Simulation summary

crystal & space group & method & remark & result & measured \\
\hline
Mn4AlSnGe & P6/mmm & r2SCAN & - & density ρ 6.87 g/cm^3; formation energy with respect to competing phases 211 meV/atom; energy of cohesion 3.35 eV per atom; Fermi-level density of states 0.38 per eV per atom & - \\
ordered Hf0.75Zr0.25RuCo4 & No. 215 & r2SCAN & - & density ρ 10.70 g/cm^3; mean nearest-neighbor separation 2.507 Å; a-axis length 6.742 Å; average distance from Zr to its 16 nearest neighbors 2.834 Å; average distance from Hf to its 16 nearest neighbors 2.822 Å & - \\
Ge38S8Se54 glass & - & r2SCAN+rVV10 & a learned potential made the glass & density ρ 4.25 g/cm^3 & - \\
ordered ZnSe0.25S0.5Te0.25 & No. 25 & r2SCAN+rVV10 & - & density ρ 4.970 g/cm^3; mean nearest-neighbor separation 2.450 Å; a-axis length 4.077 Å; b lattice parameter 8.136 Å; c-axis length 5.361 Å; average distance from Se to its 4 nearest neighbors 2.493 Å & - \\
Ge36Se64 glass & - & a learned potential & - & density ρ 4.139 g/cm^3; atom density 32.502 atoms/nm³; ⟨CN⟩ 2.718 & - \\
ScTa8 & No. 139 & r2SCAN & - & density ρ 14.84 g/cm^3; mean nearest-neighbor separation 2.814 Å; a-axis length 10.01 Å; c-axis length 3.334 Å; average distance from Ta to its 8 nearest neighbors 2.879 Å & - \\
CoPt & No. 194 & r2SCAN & - & density ρ 15.71 g/cm^3; formation energy with respect to competing phases 101 meV/atom; energy of cohesion 5.24 eV per atom; Fermi-level density of states 0.96 per eV per atom & CoPt (P4/mmm): density = 15.5 g/cm³ (equiatomic permanent-magnet alloy) \\
Ag2LiRb3Si3Te9 & No. 198 & r2SCAN+rVV10 & - & density ρ 4.30 g/cm^3; formation energy with respect to competing phases 97 meV/atom; energy of cohesion 3.09 eV per atom & - \\
GaGeSr & No. 194 & r2SCAN & - & density ρ 5.11 g/cm^3; formation energy with respect to competing phases -11 meV/atom; energy of cohesion 3.47 eV per atom; Fermi-level density of states 0.33 per eV per atom & - \\
Au2Ga5SbSn & No. 44 & PBEsol & - & density ρ 8.351 g/cm^3; mean nearest-neighbor separation 2.688 Å; a-axis length 4.408 Å; b lattice parameter 13.18 Å; c-axis length 6.728 Å; average distance from the Ga site to its first coordination shell 2.967 Å & - \\
Ge21S20Se47Te12 glass & - & r2SCAN+rVV10 & a learned potential made the glass & density ρ 4.03 g/cm^3 & - \\
Mg2PRh3 & No. 213 & r2SCAN & - & density ρ 7.22 g/cm^3; energy of cohesion 4.58 eV per atom; Fermi-level density of states 0.135 per eV per atom & - \\